Simulation summary

Ag3SI in R3
functional: DFT (r2SCAN)
silver electric field gradient (V$_{zz}$): -10.9 ×10²¹ V/m²
asymmetry parameter η of the Ag EFG tensor: 0.23
sulfur electric field gradient (V$_{zz}$): 2.24 ×10²¹ V/m²
asymmetry parameter η of the S EFG tensor: 0.00
unsigned quadrupole coupling constant (QCC) of S: 3.75 MHz
highest S NQR frequency: 1.88 MHz

CrAlBiO$_6$ in P4$_2$nm, no. 102
functional: DFT (r2SCAN)
elastic constant C$_{11}$: 274 GPa
elastic constant C$_{12}$: 172 GPa
elastic constant C$_{13}$: 148 GPa
elastic constant C$_{33}$: 418 GPa
elastic constant C$_{44}$: 66.6 GPa
elastic constant C$_{66}$: 204 GPa

barium lithium orthosilicate in P6$_3$cm, no. 185, T = 300 K
functional: DFT (r2SCAN)
50% thermal conductivity accumulation frequency at 100 nm grain size: 75 cm^-1
90% thermal conductivity accumulation frequency at 100 nm grain size: 278 cm^-1

Au$_2$AgBa$_6$N in R3, no. 146
functional: DFT (r2SCAN)
theoretical SOC-corrected band gap: 0.00 eV

Mn$_3$CrP$_6$O$_{24}$ in R3, no. 146
functional: r2SCAN+U
2p-projected electron count per O site in the occupied bands: 4.9
VBM-referenced center of mass of the occupied O 2p partial DOS: -2.98 eV

AlTlZnSe$_3$Te in P1, no. 1, -1.5% biaxial strain parallel to (001)
functional: hybrid DFT (HSE06)
maximum first-shell bond length around selenium: 2.688 Å
ε$_{zz}$ (z normal to the (001) plane): 1.455 %

PbCdSSe in P3m1, no. 156
functional: DFT (r2SCAN)
volume: 31.5 Å³ per atom

U$_2$Tl$_2$O$_7$ in Imma, no. 74
functional: DFT (r2SCAN)
energy above the convex hull: 0.0 meV/atom
cohesive energy (E$_{coh}$): 5.85 eV per atom
theoretical density: 8.55 g/cm³
formation enthalpy with spin-orbit coupling: -2.674 eV per atom

Sn$_4$Cu$_3$PdSr$_2$ in P-4m2, no. 115
functional: DFT (r2SCAN)
strontium electric field gradient (V$_{zz}$): 1.09 ×10²¹ V/m²
asymmetry parameter η of the Sr EFG tensor: 0.62
unsigned quadrupole coupling constant (QCC) of Sr: 8.06 MHz
highest Sr NQR frequency: 1.30 MHz
palladium electric field gradient (V$_{zz}$): 1.98 ×10²¹ V/m²
asymmetry parameter η of the Pd EFG tensor: 0.00

UPt$_3$Cs$_2$S$_6$ in Fmmm, no. 69
functional: r2SCAN+rVV10
energy above the convex hull: 0.0 meV/atom
cohesive energy (E$_{coh}$): 4.87 eV per atom
theoretical density: 6.83 g/cm³
formation enthalpy with spin-orbit coupling: -1.154 eV per atom

TiGeO4 in P21/c, Ge vacancy
functional: hybrid DFT (HSE06)
(-1/-4) charge transition level above the VBM: 1.06 eV
(-1/-4) charge transition level below the CBM: 2.16 eV

TiGe(001) surface in Pnma, no. 62
functional: DFT (r2SCAN)
E$_{surf}$: 1.33 J m⁻²

Al$_4$Au$_6$Ca in P-6m2, no. 187
functional: DFT (r2SCAN)
R at λ = 450 nm: 62 %
R at λ = 550 nm: 70 %
R at λ = 633 nm: 70 %
R at λ = 650 nm: 71 %

VLi$_2$F$_6$ in P4$_2$/mnm, no. 136
functional: r2SCAN+U
shear modulus G: 34 GPa
Young's modulus: 85 GPa

TaMgLaSrO$_6$ in Pc, no. 7, missing lanthanum atom
functional: r2SCAN with HSE06 band edges
E$_{ZPL}$ (electron capture, initial charge +1): 4.22 eV
reorganization energy for electron capture by the q = +1 defect: 3.60 eV
average vibrational quantum for electron capture by a centre of charge +1: 29 meV
Huang–Rhys factor (lower bound) for electron capture in the +1 charge state: 126.1
classical ΔE$_b$ for nonradiative electron capture at charge +1: 0.03 eV

Co2NaRbCl8 in P1
functional: r2SCAN+U+rVV10 shifted to the HSE06 gap
long-wavelength index of refraction: 1.85
high-frequency dielectric constant ε$_∞$: 3.41
refractive index at 589 nm: 1.99
long-wavelength birefringence: 0.007
Δn at 589 nm: 0.023
direct optical absorption onset E$_{onset}$ at 1 μm⁻¹: 2.54 eV

AlCa$_{11}$As$_9$ in Iba2, no. 45
functional: DFT (r2SCAN)
aluminum electric field gradient (V$_{zz}$): -0.92 ×10²¹ V/m²
asymmetry parameter η of the Al EFG tensor: 0.78
unsigned quadrupole coupling constant (QCC) of Al: 3.25 MHz
highest Al NQR frequency: 0.891 MHz

A15 PbNb$_3$ in Pm-3n, no. 223
functional: DFT (r2SCAN)
absorption cross section per unit volume of a small sphere in water from 400 to 700 nm: 11 μm²/μm³
absorption cross section per unit volume of a small sphere in water from 700 to 1350 nm: 4.0 μm²/μm³

FeNi2PdPt in P21/m
functional: DFT (r2SCAN)
closest Fe–Ni contact distance: 2.41 Å
first-neighbor distance r(Ni–Ni): 2.51 Å
closest Fe–Pd contact distance: 2.54 Å
closest Ni–Pt contact distance: 2.55 Å

Na$_3$OCl in Pm-3m, no. 221, holes
functional: r2SCAN with spin–orbit coupling
remark: The holes are so heavy that they may hop rather than move in bands, which the calculation assumes
absolute Seebeck coefficient S(T = 900 K) at doping level N = 1e+18 cm⁻³: 938 μV/K
absolute Seebeck coefficient S(T = 900 K) at doping level N = 1e+19 cm⁻³: 740 μV/K
absolute Seebeck coefficient S(T = 900 K) at doping level N = 1e+20 cm⁻³: 542 μV/K
absolute Seebeck coefficient S(T = 900 K) at doping level N = 1e+21 cm⁻³: 343 μV/K

Mn$_4$LuCaSi$_4$ in P4/mmm, no. 123, double counting: fixed, kelvin: 600
functional: r2SCAN+DMFT at 600 K with a fixed double counting, paramagnetic
band gap of the paramagnetic state from DMFT: 0.0 eV
largest single-axis instantaneous local moment from dynamical mean-field theory: 2.74 μ_B

CdCaBaCl$_6$ in P-31c, no. 163
functional: r2SCAN+rVV10
closest Cd–Cl contact distance: 2.63 Å
closest Ca–Cl contact distance: 2.72 Å
closest Ba–Cl contact distance: 3.07 Å

C5H9DyN2O8 in No. 20
functional: DFT (r2SCAN)
powder d$_{eff}$: 0.25 pm/V
maximum second-order NLO coefficient d for co-polarized fundamental and SH waves: 0.34 pm/V
Miller's delta: 0.075 pm/V

ZnGdRbSe$_3$ in Cmcm, no. 63
functional: r2SCAN+rVV10
m$_h$* (∥ a): 0.29 m₀
hole effective mass along the b axis: 3.1 m₀
c-axis hole mass m$_h$,c: 3.6 m₀

ordered Mg$_{0.5}$Zn$_{0.5}$Al$_3$ in Amm2, no. 38
functional: DFT (r2SCAN)
3d-projected electron count per Zn site in the occupied bands: 9.9
occupied Zn 3d band centre relative to E$_F$: -7.82 eV
3p-projected electron count per Al site in the occupied bands: 2.3
occupied Al 3p band centre relative to E$_F$: -4.20 eV

In$_7$Te in Fm-3m, no. 225
functional: DFT (r2SCAN)
R at λ = 450 nm: 77 %
R at λ = 550 nm: 76 %
R at λ = 633 nm: 75 %
R at λ = 650 nm: 74 %

Rb2KPaO4 in P2/m
functional: DFT (r2SCAN)
hole effective mass at 12° from [10−1]: 1.4 m₀
hole effective mass along the b axis: 5.5 m₀
hole effective mass at 14° from [101]: 7.8 m₀

Zn$_2$AuTi(110) surface in F-43m, no. 216, film thickness 11.0 Å
functional: BEEF-vdW
remark: doubtful: it includes the strain energy of another functional's geometry
E$_{surf}$: 1.14 J m⁻²

Pt$_6$LaCa$_8$ in R-3, no. 148
functional: DFT (r2SCAN)
ε′(633 nm): -2.9
Im(ε) at 633 nm: 5.7

CaAg2O4 in I41/a
functional: DFT (r2SCAN)
elastic constant C$_{16}$: 17.6 GPa

KAmO4 in C2/c
functional: DFT (r2SCAN)
3p-projected electron count per K site in the occupied bands: 6.0
VBM-referenced center of mass of the occupied K 3p partial DOS: -11.70 eV
6d-projected electron count per Am site in the occupied bands: 1.6
VBM-referenced center of mass of the occupied Am 6d partial DOS: -3.69 eV
5f-projected electron count per Am site in the occupied bands: 5.9
VBM-referenced center of mass of the occupied Am 5f partial DOS: -2.08 eV

Co$_5$FeCr$_6$ in Immm, no. 71
functional: PET-OMat-S (machine-learned potential)
ΔH$_f$: 0.16 eV per atom